First-principles data

At the r2SCAN with HSE06 band edges level, N_Se in BaCu2Se2 in Pnma, #62 (site 4c at 0.34 0.25 0.46, in the growth that favours it most) (remark: further charges may be stable) shows a ΔEf(q = -1) with the Fermi energy at the VBM of 4.19 eV.